Simulation summary

Crystal & Space group & Theory & Cell volume (Z = 2) [Å³] & Volume per atom [Å³] \\
\hline
Na$_4$CdPt$_3$O$_8$ & C2/m & DFT-r2SCAN & 391.0 & 12.22 \\